Crystal, Space group, Theory, Total magnetic moment [μB per formula unit]
NaCrO2, C2/m, optB86b-vdW, 0.00
TcVHf, #74, r²SCAN, 0.00
GaFe4Mn, #2, r²SCAN, 13.88
MgNa2C4, #137, PBEsol, 0.00
hexagonal TaB2, -, LDA, 0.00
Cu2Ge, P4/nmm, PBEsol, 0.00
CuMgAs, #129, r²SCAN, 0.00
Ti5MgO11, #36, r²SCAN, 0.00